{"formula": "TaMoFeCoSi2(120)", "sg": "Pmn21, No. 31", "xc": "r2SCAN", "adsorption energy of whole N2 in r2SCAN [eV]": -0.75}
{"formula": "Ca5Ir(010)", "sg": "Pnma, No. 62", "xc": "r2SCAN", "adsorption energy of whole N2 in r2SCAN [eV]": -2.27}
{"formula": "YRh2", "sg": "P63/mmc", "case": "(10-10) surface", "xc": "r2SCAN", "adsorption energy of whole N2 in r2SCAN [eV]": -1.58}
{"formula": "LaPaC2(10-14)", "sg": "R-3m, No. 166", "xc": "r2SCAN", "adsorption energy of whole N2 in r2SCAN [eV]": -0.78}
{"formula": "Li8Mg(100)", "sg": "I4/mmm, No. 139", "xc": "r2SCAN", "adsorption energy of whole N2 in r2SCAN [eV]": -1.28}